tetragonal Au₄Al₃ [I4/mmm] by PET-OMat-S (machine-learned potential) -> lowest optical phonon at the zone centre (negative if imaginary) 30.88 cm⁻¹
triclinic SiAsS [P-1] by vdW-DF3-opt1 -> lowest optical phonon at the zone centre (negative if imaginary) 107.8 cm⁻¹
monoclinic Ba₅SrS₂Se₄ [C2/m] by PBEsol -> lowest optical phonon at the zone centre (negative if imaginary) 60.50 cm⁻¹
tetragonal LiZn₂GaS₄ [I-42m], P = 10 GPa by PBEsol -> lowest optical phonon at the zone centre (negative if imaginary) 78.82 cm⁻¹, mean electronic relative permittivity 5.724, long-wavelength refractive index (mean over directions) 2.393, birefringence (extraordinary less ordinary index) 0.019